- tetragonal TaMn2Ga5 [I4/mmm, tetragonal]: DFT (r2SCAN) ⟨ε2^inter⟩ (800–2500 nm) 33
- tetragonal Pt7InGe2Bi2 [I4/mmm, tetragonal]: DFT (r2SCAN) ⟨ε2^inter⟩ (800–2500 nm) 43
- tetragonal NiRhPt2 [P4/mmm, tetragonal]: DFT (r2SCAN) ⟨ε2^inter⟩ (800–2500 nm) 53
- tetragonal Ce2Ni2In [P4/mbm, tetragonal]: DFT (r2SCAN) ⟨ε2^inter⟩ (800–2500 nm) 40
- orthorhombic Rh3PdGa4 [Pmmm, orthorhombic]: DFT (r2SCAN) ⟨ε2^inter⟩ (800–2500 nm) 27
- monoclinic WNi2Pt6 [C2/m, monoclinic]: DFT (r2SCAN) ⟨ε2^inter⟩ (800–2500 nm) 83
- tetragonal ScInAl2 [P4/mmm, tetragonal]: DFT (r2SCAN) ⟨ε2^inter⟩ (800–2500 nm) 15
- tetragonal Rh5SnP [P4/mmm, tetragonal]: DFT (r2SCAN) ⟨ε2^inter⟩ (800–2500 nm) 50
- CeNdN2 [R-3m]: DFT (r2SCAN) ⟨ε2^inter⟩ (800–2500 nm) 10
- tetragonal TaRh2Zn [I4/mmm, tetragonal]: DFT (r2SCAN) ⟨ε2^inter⟩ (800–2500 nm) 23
- tetragonal La2Ir4GaSi3 [P-4m2, tetragonal]: DFT (r2SCAN) ⟨ε2^inter⟩ (800–2500 nm) 29
- cubic YScZn2 [Fm-3m, cubic]: DFT (r2SCAN) ⟨ε2^inter⟩ (800–2500 nm) 12